{"formula": "Sc₄Sb₂GeP", "sg": "P3̄m1, no. 164", "xc": "MACE-MPA-0 (machine-learned potential)", "C44 [GPa]": 60.43, "ν_H": 0.308, "polycrystalline longitudinal elastic wave velocity v_l [km/s]": 4.750, "S-wave velocity of the polycrystalline material [km/s]": 2.503, "θ_D from elastic constants [K]": 295.4}
{"formula": "BeZn₃Te₄", "sg": "I4̄2m, no. 121", "xc": "GW (G0W0 from r²SCAN)", "calculated bandgap [eV]": 3.1}
{"formula": "WRbCs₂Cl₆", "sg": "Fm3̄m, no. 225", "xc": "r²SCAN+D3(BJ)", "density of states within about 0.2 eV of the Fermi energy [states/eV per atom]": 1.405}
{"formula": "Ga₂Se₃(201) slab", "sg": "C2/m, no. 12", "xc": "r²SCAN", "remark": "perhaps lowered by a distortion", "surface energy per unit area [J m-2]": 0.1}
{"formula": "Na3MoO4Cl", "sg": "P4/nmm", "xc": "r²SCAN", "first-neighbor distance r(Mo–O) [angstrom]": 1.77, "first-neighbor distance r(Na–O) [angstrom]": 2.33, "first-neighbor distance r(Na–Cl) [angstrom]": 2.57}
{"formula": "ZnAg₃Y₂", "sg": "Fmmm, no. 69", "xc": "r²SCAN", "Fermi-level density of states [per eV per atom]": 0.71}
{"formula": "Au₂PdCa₅", "sg": "Pbam, no. 55", "xc": "r²SCAN", "Fermi-level density of states [per eV per atom]": 0.51}
{"formula": "LuO₂H₂Cl", "sg": "Pnma, no. 62", "case": "temperature: 300 K", "xc": "r²SCAN+rVV10", "frequency below which phonons contribute 50% of κ_L [cm^-1]": 54, "frequency below which phonons contribute 90% of κ_L [cm^-1]": 159}
{"formula": "ScMg3Pd4", "sg": "P4/mmm", "xc": "r²SCAN", "reflectivity (450 nm) [%]": 49, "reflectivity (550 nm) [%]": 54, "reflectivity (633 nm) [%]": 58, "reflectivity (650 nm) [%]": 61}
{"formula": "AlAgMo₃Nb₃", "sg": "R3, no. 146", "xc": "GGA-PBEsol", "remark": "doubtful", "bulk resistivity at room temperature [μΩ-cm]": 142}
{"formula": "Ru₇B₃", "sg": "P6₃mc, no. 186", "xc": "r²SCAN", "phonon cutoff energy [meV]": 81}
{"formula": "ZrCuSiAs-type CuCeOSe", "case": "cell parameters taken from CeCuOTe", "xc": "r²SCAN", "highest spin magnetic moment among all atomic sites [μ_B]": 0.939}
{"formula": "RhV₂Ta", "sg": "Ama2, no. 40", "xc": "r²SCAN", "remark": "metallic, and in good metals electrons carry most of the heat", "K/μ": 2.08, "speed of longitudinal sound waves [km/s]": 5.90, "transverse speed of sound [km/s]": 3.19, "Debye sound velocity v_D [km/s]": 3.56, "Debye temperature θ_D [K]": 434, "minimum lattice thermal conductivity [W/(m K)]": 1.1}
{"formula": "Ga₂SiSe", "sg": "I4̄2d, no. 122", "case": "under biaxial strain of -0.5% in the (100) plane", "xc": "GGA-PBEsol", "remark": "without LO-TO splitting", "ω_max(Γ) [cm^-1]": 404}
{"formula": "RhTa₈", "sg": "I4/mmm, no. 139", "xc": "r²SCAN", "imaginary dielectric function ε_2 (interband only) at 3 eV": 15, "imaginary dielectric function ε_2 (interband only) at 5 eV": 13}
{"formula": "RuNa₄H₆", "sg": "R3̄c, no. 167", "xc": "r²SCAN", "EFG tensor eigenvalue V_zz for Ru [×10²¹ V/m²]": 1.04, "η of the EFG at Ru": 0.00, "size of the Ru NMR quadrupolar coupling C_Q [MHz]": 11.6, "highest NQR transition frequency for Ru [MHz]": 3.47, "EFG tensor eigenvalue V_zz for H [×10²¹ V/m²]": 0.83, "η of the EFG at H": 0.08}
{"formula": "OsCl₄", "sg": "Cmmm, no. 65", "xc": "HSEsol", "net magnetic moment μ [μB/atom]": 0.0}
{"formula": "AuAgMg₂", "sg": "Fm3̄m, no. 225", "case": "197Au Mössbauer effect", "xc": "r²SCAN", "Au quadrupole splitting [mm/s]": 0.00}
{"formula": "Ca5PbCl12", "sg": "C2/m", "xc": "r²SCAN+rVV10", "ΔH_f [eV/atom]": -2.5}
{"formula": "Cu₄Ni₃Ir", "sg": "I4/mmm, no. 139", "case": "at p = 15 GPa", "xc": "PBEsol+DMFT", "maximum dynamically screened moment of a d shell in the paramagnetic state [μ_B]": 0.265, "maximum equal-time d-shell moment [μ_B]": 1.018, "effective mass enhancement": 1.538}
{"formula": "NiPt₆Co₂Fe₃", "sg": "Amm2, no. 38", "case": "at p = 4.5 GPa", "xc": "PBEsol+DMFT", "maximum dynamically screened moment of a d shell in the paramagnetic state [μ_B]": 2.584, "maximum equal-time d-shell moment [μ_B]": 2.818}
{"formula": "Ba2VSe4", "sg": "P21/m", "case": "at 600 K", "xc": "r²SCAN+rVV10", "intragrain lattice thermal conductivity along a for a grain size of 100 nm [W/(m K)]": 0.46, "single-grain lattice thermal conductivity κ_l (b axis, 100 nm grain) [W/(m K)]": 0.54, "single-grain lattice thermal conductivity κ_l (c axis, 100 nm grain) [W/(m K)]": 0.55}
{"formula": "Zr2NiRuSb2", "sg": "I-42d", "case": "holes", "xc": "r²SCAN with spin–orbit coupling", "remark": "The undoped crystal's own electrons and holes change the coefficient by 10 μV/K or more up to 10¹⁸ per cm³ at 600 K and up to 10¹⁹ at 900 K, and the second set's often at heavier doping and lower temperature too. Those values, of which some even have their sign reversed, hang on the gap, and on giving electrons and holes the same relaxation time. HSE06 gives these bands a gap of 0.83 eV", "600 K Seebeck coefficient when doped to 1e+18 carriers per cubic centimeter [μV K⁻¹]": 580, "600 K Seebeck coefficient when doped to 1e+19 carriers per cubic centimeter [μV K⁻¹]": 464, "600 K Seebeck coefficient when doped to 1e+20 carriers per cubic centimeter [μV K⁻¹]": 291, "600 K Seebeck coefficient when doped to 1e+21 carriers per cubic centimeter [μV K⁻¹]": 171}
{"formula": "PdCoBr₄", "sg": "C2/c, no. 15", "xc": "r²SCAN+U+rVV10 shifted to the HSE06 gap", "long-wavelength refractive index": 2.21, "high-frequency relative permittivity": 4.87, "real refractive index (589 nm)": 2.37, "long-wavelength birefringence": 0.368, "birefringence at 589 nm": 0.480, "direct absorption onset at α = 1 μm⁻¹ [eV]": 2.54}